## ScHf$_3$Pt$_2$ in Pmc2$_1$
GGA-PBEsol results
unit cell volume: 237.5 Å³
number of atoms in the cell: 12

## Ta$_4$RhCu in Cmmm
r2SCAN+SOC results
unit cell volume (Z = 2): 197.5 Å³

## Nb$_2$CIn MAX phase
r²SCAN results
cell volume (8 atoms): 126.7 Å³

## SbSO in I4/mmm
r²SCAN results
unit-cell volume (Z = 4): 208.3 Å³
volume per atom: 17.36 Å³